Simulation summary

r²SCAN gives AgFSrTe (P4/nmm) an electric field gradient (EFG) Vzz at silver nuclei of -1.89 ×10²¹ V/m², an Ag quadrupolar asymmetry parameter ηQ of 0.00, an electric field gradient (EFG) Vzz at strontium nuclei of 3.74 ×10²¹ V/m², a Sr quadrupolar asymmetry parameter ηQ of 0.00, a modulus of the strontium nuclear quadrupole coupling e²Qq/h of 27.6 MHz and a max. NQR freq. (Sr) of 4.60 MHz.

r²SCAN gives AgMg₄Sn (C2/c) an electric field gradient (EFG) Vzz at silver nuclei of -7.30 ×10²¹ V/m², an Ag quadrupolar asymmetry parameter ηQ of 0.99, an electric field gradient (EFG) Vzz at tin nuclei of -9.25 ×10²¹ V/m² and a Sn quadrupolar asymmetry parameter ηQ of 0.26.

r2SCAN+rVV10 gives C19H16AuClN2 (Cc) an electric field gradient (EFG) Vzz at chlorine nuclei of 14.5 ×10²¹ V/m², a Cl quadrupolar asymmetry parameter ηQ of 0.03, a modulus of the chlorine nuclear quadrupole coupling e²Qq/h of 28.6 MHz and a max. NQR freq. (Cl) of 14.3 MHz.

r²SCAN predicts that NbW5Mo2 (I4/mmm) has an electric field gradient (EFG) Vzz at niobium nuclei of -0.49 ×10²¹ V/m², a Nb quadrupolar asymmetry parameter ηQ of 0.00, a modulus of the niobium nuclear quadrupole coupling e²Qq/h of 3.80 MHz, a max. NQR freq. (Nb) of 0.633 MHz, an electric field gradient (EFG) Vzz at molybdenum nuclei of -2.07 ×10²¹ V/m² and a Mo quadrupolar asymmetry parameter ηQ of 0.25.

r²SCAN predicts that BaRh₃Si₆ (Cmcm) has an electric field gradient (EFG) Vzz at barium nuclei of 8.15 ×10²¹ V/m², a Ba quadrupolar asymmetry parameter ηQ of 0.09, a modulus of the barium nuclear quadrupole coupling e²Qq/h of 46.5 MHz and a max. NQR freq. (Ba) of 23.3 MHz.

r²SCAN predicts that AgCl₆CuOs (P-31c) has an electric field gradient (EFG) Vzz at silver nuclei of -1.97 ×10²¹ V/m², an Ag quadrupolar asymmetry parameter ηQ of 0.00, an electric field gradient (EFG) Vzz at copper nuclei of 0.87 ×10²¹ V/m², a Cu quadrupolar asymmetry parameter ηQ of 0.00, a modulus of the copper nuclear quadrupole coupling e²Qq/h of 4.62 MHz and a max. NQR freq. (Cu) of 2.31 MHz.

r²SCAN gives Mg₂N₆Nb₃Sc (C2/m) an electric field gradient (EFG) Vzz at magnesium nuclei of -0.06 ×10²¹ V/m², a Mg quadrupolar asymmetry parameter ηQ of 0.62, a modulus of the magnesium nuclear quadrupole coupling e²Qq/h of 0.300 MHz, a max. NQR freq. (Mg) of 0.084 MHz, an electric field gradient (EFG) Vzz at scandium nuclei of 0.55 ×10²¹ V/m² and a Sc quadrupolar asymmetry parameter ηQ of 0.90.

r2SCAN+rVV10 gives CdC₅ONH₅Cl₂ (C2/c) an electric field gradient (EFG) Vzz at oxygen nuclei of 12.0 ×10²¹ V/m², an O quadrupolar asymmetry parameter ηQ of 0.64, a modulus of the oxygen nuclear quadrupole coupling e²Qq/h of 7.40 MHz, a max. NQR freq. (O) of 2.08 MHz, an electric field gradient (EFG) Vzz at chlorine nuclei of -6.40 ×10²¹ V/m² and a Cl quadrupolar asymmetry parameter ηQ of 0.08.

r²SCAN predicts that Cs2TiPo3O12 (R-3m) has an electric field gradient (EFG) Vzz at cesium nuclei of 0.27 ×10²¹ V/m², a Cs quadrupolar asymmetry parameter ηQ of 0.00, a modulus of the cesium nuclear quadrupole coupling e²Qq/h of 0.023 MHz, a max. NQR freq. (Cs) of 0.005 MHz, an electric field gradient (EFG) Vzz at titanium nuclei of -0.47 ×10²¹ V/m² and a Ti quadrupolar asymmetry parameter ηQ of 0.00.

r2SCAN+rVV10 gives Ba₃BiP (P2₁/c) an electric field gradient (EFG) Vzz at bismuth nuclei of -9.12 ×10²¹ V/m², a Bi quadrupolar asymmetry parameter ηQ of 0.71, a modulus of the bismuth nuclear quadrupole coupling e²Qq/h of 93.1 MHz, a max. NQR freq. (Bi) of 14.9 MHz, an electric field gradient (EFG) Vzz at phosphorus nuclei of 2.28 ×10²¹ V/m² and a P quadrupolar asymmetry parameter ηQ of 0.64.

r2SCAN+U gives Cu₂GeNiO₄ (P2/m) an electric field gradient (EFG) Vzz at nickel nuclei of 3.05 ×10²¹ V/m², a Ni quadrupolar asymmetry parameter ηQ of 0.08, a modulus of the nickel nuclear quadrupole coupling e²Qq/h of 11.9 MHz, a max. NQR freq. (Ni) of 5.97 MHz, an electric field gradient (EFG) Vzz at germanium nuclei of -8.62 ×10²¹ V/m² and a Ge quadrupolar asymmetry parameter ηQ of 0.54.

r2SCAN+U predicts that Li2Cr5(PO4)4 (P-1) has an electric field gradient (EFG) Vzz at lithium nuclei of 0.27 ×10²¹ V/m², a Li quadrupolar asymmetry parameter ηQ of 0.28, a modulus of the lithium nuclear quadrupole coupling e²Qq/h of 0.257 MHz and a max. NQR freq. (Li) of 0.130 MHz.

r²SCAN gives Sc2RuPt (P4/mmm) an electric field gradient (EFG) Vzz at scandium nuclei of 1.24 ×10²¹ V/m², a Sc quadrupolar asymmetry parameter ηQ of 0.00, a modulus of the scandium nuclear quadrupole coupling e²Qq/h of 6.58 MHz, a max. NQR freq. (Sc) of 1.41 MHz, an electric field gradient (EFG) Vzz at ruthenium nuclei of 2.55 ×10²¹ V/m² and a Ru quadrupolar asymmetry parameter ηQ of 0.00.

r²SCAN predicts that NPr₃S₃ (Pnma) has an electric field gradient (EFG) Vzz at nitrogen nuclei of 0.93 ×10²¹ V/m², a N quadrupolar asymmetry parameter ηQ of 0.26, a modulus of the nitrogen nuclear quadrupole coupling e²Qq/h of 0.459 MHz and a max. NQR freq. (N) of 0.375 MHz.

r²SCAN gives monoclinic silver carbonate an electric field gradient (EFG) Vzz at silver nuclei of -10.4 ×10²¹ V/m², an Ag quadrupolar asymmetry parameter ηQ of 0.79, an electric field gradient (EFG) Vzz at carbon nuclei of 2.63 ×10²¹ V/m² and a C quadrupolar asymmetry parameter ηQ of 0.15.

r²SCAN gives BaMgS₃Zn (Cmcm) an electric field gradient (EFG) Vzz at barium nuclei of 2.26 ×10²¹ V/m², a Ba quadrupolar asymmetry parameter ηQ of 0.18, a modulus of the barium nuclear quadrupole coupling e²Qq/h of 12.9 MHz, a max. NQR freq. (Ba) of 6.49 MHz, an electric field gradient (EFG) Vzz at magnesium nuclei of 0.20 ×10²¹ V/m² and a Mg quadrupolar asymmetry parameter ηQ of 0.95.

r²SCAN gives Ba₈Pd₂Pt (C2/m) an electric field gradient (EFG) Vzz at palladium nuclei of -3.93 ×10²¹ V/m², a Pd quadrupolar asymmetry parameter ηQ of 0.62, a modulus of the palladium nuclear quadrupole coupling e²Qq/h of 62.6 MHz and a max. NQR freq. (Pd) of 17.7 MHz.

r2SCAN+U predicts that GeO₆TiV (P4₂nm) has an electric field gradient (EFG) Vzz at titanium nuclei of 2.19 ×10²¹ V/m², a Ti quadrupolar asymmetry parameter ηQ of 0.04, a modulus of the titanium nuclear quadrupole coupling e²Qq/h of 13.1 MHz, a max. NQR freq. (Ti) of 2.80 MHz, an electric field gradient (EFG) Vzz at germanium nuclei of -1.60 ×10²¹ V/m² and a Ge quadrupolar asymmetry parameter ηQ of 0.06.

r²SCAN gives GaNb₆V (Pm-3) an electric field gradient (EFG) Vzz at niobium nuclei of 14.1 ×10²¹ V/m², a Nb quadrupolar asymmetry parameter ηQ of 0.59, a modulus of the niobium nuclear quadrupole coupling e²Qq/h of 109 MHz, a max. NQR freq. (Nb) of 17.6 MHz, an electric field gradient (EFG) Vzz at vanadium nuclei of 0.00 ×10²¹ V/m² and an electric field gradient (EFG) Vzz at gallium nuclei of 0.00 ×10²¹ V/m².

r²SCAN predicts that Mg2Au8Sn (Immm) has an electric field gradient (EFG) Vzz at magnesium nuclei of -1.24 ×10²¹ V/m², a Mg quadrupolar asymmetry parameter ηQ of 0.30, a modulus of the magnesium nuclear quadrupole coupling e²Qq/h of 5.96 MHz, a max. NQR freq. (Mg) of 1.76 MHz, an electric field gradient (EFG) Vzz at tin nuclei of 16.2 ×10²¹ V/m² and a Sn quadrupolar asymmetry parameter ηQ of 0.31.

r²SCAN predicts that Ga₂YZr₂ (P4/mbm) has an electric field gradient (EFG) Vzz at yttrium nuclei of 6.61 ×10²¹ V/m², an Y quadrupolar asymmetry parameter ηQ of 0.00, an electric field gradient (EFG) Vzz at zirconium nuclei of 6.81 ×10²¹ V/m², a Zr quadrupolar asymmetry parameter ηQ of 0.32, a modulus of the zirconium nuclear quadrupole coupling e²Qq/h of 29.0 MHz and a max. NQR freq. (Zr) of 8.52 MHz.

r²SCAN predicts that hexagonal Laves phase Be₂Re has an electric field gradient (EFG) Vzz at rhenium nuclei of -3.37 ×10²¹ V/m², a Re quadrupolar asymmetry parameter ηQ of 0.00, a modulus of the rhenium nuclear quadrupole coupling e²Qq/h of 158 MHz and a max. NQR freq. (Re) of 47.4 MHz.

r²SCAN predicts that F₆KTiTl (P312) has an electric field gradient (EFG) Vzz at titanium nuclei of 0.77 ×10²¹ V/m², a Ti quadrupolar asymmetry parameter ηQ of 0.00, a modulus of the titanium nuclear quadrupole coupling e²Qq/h of 4.63 MHz, a max. NQR freq. (Ti) of 0.992 MHz, an electric field gradient (EFG) Vzz at fluorine nuclei of 4.98 ×10²¹ V/m² and a F quadrupolar asymmetry parameter ηQ of 0.24.

r2SCAN+rVV10 gives KAs4O6Cl (P6/mmm) an electric field gradient (EFG) Vzz at potassium nuclei of 1.45 ×10²¹ V/m², a K quadrupolar asymmetry parameter ηQ of 0.00, a modulus of the potassium nuclear quadrupole coupling e²Qq/h of 2.11 MHz, a max. NQR freq. (K) of 1.06 MHz, an electric field gradient (EFG) Vzz at arsenic nuclei of -25.6 ×10²¹ V/m² and an As quadrupolar asymmetry parameter ηQ of 0.00.

r²SCAN predicts that BNi₆Si₂ (P-62m) has an electric field gradient (EFG) Vzz at silicon nuclei of 3.56 ×10²¹ V/m², a Si quadrupolar asymmetry parameter ηQ of 0.00, an electric field gradient (EFG) Vzz at boron nuclei of -0.22 ×10²¹ V/m², a B quadrupolar asymmetry parameter ηQ of 0.00, a modulus of the boron nuclear quadrupole coupling e²Qq/h of 0.218 MHz and a max. NQR freq. (B) of 0.109 MHz.

r²SCAN gives IrPdTi (Cmcm) an electric field gradient (EFG) Vzz at titanium nuclei of 1.36 ×10²¹ V/m², a Ti quadrupolar asymmetry parameter ηQ of 0.63, a modulus of the titanium nuclear quadrupole coupling e²Qq/h of 8.14 MHz, a max. NQR freq. (Ti) of 1.67 MHz, an electric field gradient (EFG) Vzz at palladium nuclei of 2.67 ×10²¹ V/m² and a Pd quadrupolar asymmetry parameter ηQ of 0.65.

r2SCAN+rVV10 predicts that C24H24I6N12O2 (P-1) has an electric field gradient (EFG) Vzz at oxygen nuclei of -11.3 ×10²¹ V/m², an O quadrupolar asymmetry parameter ηQ of 0.11, a modulus of the oxygen nuclear quadrupole coupling e²Qq/h of 6.98 MHz and a max. NQR freq. (O) of 2.09 MHz.

r²SCAN gives CaGa₃Ge (Cm) an electric field gradient (EFG) Vzz at calcium nuclei of 1.69 ×10²¹ V/m², a Ca quadrupolar asymmetry parameter ηQ of 0.53, a modulus of the calcium nuclear quadrupole coupling e²Qq/h of 1.67 MHz, a max. NQR freq. (Ca) of 0.348 MHz, an electric field gradient (EFG) Vzz at germanium nuclei of 7.14 ×10²¹ V/m² and a Ge quadrupolar asymmetry parameter ηQ of 0.42.

r2SCAN+rVV10 gives C10H20CuN2O4 (P1) an electric field gradient (EFG) Vzz at copper nuclei of -6.68 ×10²¹ V/m², a Cu quadrupolar asymmetry parameter ηQ of 0.67, a modulus of the copper nuclear quadrupole coupling e²Qq/h of 35.5 MHz and a max. NQR freq. (Cu) of 19.1 MHz.

r²SCAN gives AgMn(SeO4)2 (P-1) an electric field gradient (EFG) Vzz at silver nuclei of 4.25 ×10²¹ V/m², an Ag quadrupolar asymmetry parameter ηQ of 0.53, an electric field gradient (EFG) Vzz at manganese nuclei of -4.94 ×10²¹ V/m², a Mn quadrupolar asymmetry parameter ηQ of 0.13, a modulus of the manganese nuclear quadrupole coupling e²Qq/h of 39.4 MHz and a max. NQR freq. (Mn) of 11.8 MHz.

r²SCAN predicts that CuS₄Y₂ (P2₁/c) has an electric field gradient (EFG) Vzz at copper nuclei of 4.41 ×10²¹ V/m², a Cu quadrupolar asymmetry parameter ηQ of 0.83, a modulus of the copper nuclear quadrupole coupling e²Qq/h of 23.5 MHz and a max. NQR freq. (Cu) of 13.0 MHz.

r²SCAN gives La3RuAu (Pnma) an electric field gradient (EFG) Vzz at ruthenium nuclei of -8.66 ×10²¹ V/m², a Ru quadrupolar asymmetry parameter ηQ of 0.69, a modulus of the ruthenium nuclear quadrupole coupling e²Qq/h of 96.3 MHz and a max. NQR freq. (Ru) of 26.8 MHz.